When Sc3TiGa12 (space group P4/mmm) is calculated with r2SCAN, the energy above the convex hull is 16 meV/atom, the cohesion energy is 3.65 eV/atom, the total DOS at the Fermi energy is 0.40 per eV per atom, the bare linear specific-heat coefficient γb is 15.0 mJ/(mol K²) and the density ρ is 6.41 g/cm3. We ran r²SCAN+rVV10 on CaY2Sb2 (space group P4/mbm) and found that its energy above the convex hull is 72 meV/atom, its cohesion energy is 4.43 eV/atom, its total DOS at the Fermi energy is 0.25 per eV per atom, its bare linear specific-heat coefficient γb is 2.90 mJ/(mol K²), its density ρ is 5.37 g/cm3 and its SOC-corrected formation energy is -1.131 eV/atom. We ran r2SCAN on LaPd4GaAl2 (space group R-3m) and found that its energy above the convex hull is 98 meV/atom, its cohesion energy is 4.61 eV/atom, its total DOS at the Fermi energy is 0.45 per eV per atom, its bare linear specific-heat coefficient γb is 8.48 mJ/(mol K²) and its density ρ is 8.03 g/cm3. When Mg4IrGa (space group I4/mcm) is calculated with r2SCAN, the energy above the convex hull is 69 meV/atom, the cohesion energy is 3.08 eV/atom, the total DOS at the Fermi energy is 0.38 per eV per atom, the bare linear specific-heat coefficient γb is 5.34 mJ/(mol K²), the density ρ is 5.17 g/cm3 and the SOC-corrected formation energy is -0.266 eV/atom. When Zr3Co2Ga4 (space group P-6) is calculated with r2SCAN, the energy above the convex hull is 0.0 meV/atom, the cohesion energy is 4.79 eV/atom, the total DOS at the Fermi energy is 0.43 per eV per atom, the bare linear specific-heat coefficient γb is 9.00 mJ/(mol K²) and the density ρ is 7.69 g/cm3. When Hf2Ir3Pt3 (space group Pmmm) is calculated with r2SCAN, the energy above the convex hull is 17 meV/atom, the cohesion energy is 7.38 eV/atom, the total DOS at the Fermi energy is 0.50 per eV per atom, the bare linear specific-heat coefficient γb is 9.36 mJ/(mol K²), the density ρ is 20.17 g/cm3 and the SOC-corrected formation energy is -0.973 eV/atom. When FeCrIrO6 (space group P-31c) is calculated with r²SCAN+U, the energy above the convex hull is 90 meV/atom, the total DOS at the Fermi energy is 0.11 per eV per atom, the bare linear specific-heat coefficient γb is 2.25 mJ/(mol K²), the density ρ is 7.13 g/cm3 and the SOC-corrected formation energy is -1.460 eV/atom. When Nb5RuPt4 (space group P4/mmm) is calculated with r2SCAN, the energy above the convex hull is 41 meV/atom, the cohesion energy is 6.71 eV/atom, the total DOS at the Fermi energy is 0.76 per eV per atom, the bare linear specific-heat coefficient γb is 17.9 mJ/(mol K²), the density ρ is 13.89 g/cm3 and the SOC-corrected formation energy is -0.583 eV/atom.